When Ti3SiC (Cmcm) is calculated with DFT (r2SCAN), the enthalpy of formation is -0.90 eV atom⁻¹. When In7Pb2 (P-31m) is calculated with hybrid DFT (HSE06), the enthalpy of formation is 0.00 eV atom⁻¹. When Li6S2Se (I4/mmm) is calculated with r2SCAN+D3(BJ) (remark: doubtful: it includes the strain energy of another functional's geometry), the enthalpy of formation is -1.53 eV atom⁻¹. We ran DFT (r2SCAN) on ordered Mg0.6Hg0.4Se0.2Te0.8 (R3m) and found that its enthalpy of formation is -0.75 eV atom⁻¹. When CaPt2Al4 (Pnma) is calculated with DFT (r2SCAN), the enthalpy of formation is -0.92 eV atom⁻¹. We ran DFT (r2SCAN) on Ca3SiSe5 (P21) and found that its enthalpy of formation is -1.67 eV atom⁻¹. When ordered PbTe0.5Se0.5 (I41/amd) is calculated with r2SCAN+rVV10, the enthalpy of formation is -0.56 eV atom⁻¹. When Ni3SiO5 (C2/m) is calculated with DFT (r2SCAN), the enthalpy of formation is -1.70 eV atom⁻¹. We ran r2SCAN+SOC on SrYAuSe3 (Cmcm) and found that its enthalpy of formation is -1.69 eV atom⁻¹. When MnCo5Ga6 (Immm) is calculated with DFT (r2SCAN), the enthalpy of formation is -0.17 eV atom⁻¹. We ran r2SCAN+rVV10 on C18H28N2Si2 (P-1) and found that its enthalpy of formation is -0.12 eV atom⁻¹. We ran PET-OMat-S (machine-learned potential) on Y6GaSb2 (P-62m) and found that its enthalpy of formation is -0.71 eV atom⁻¹.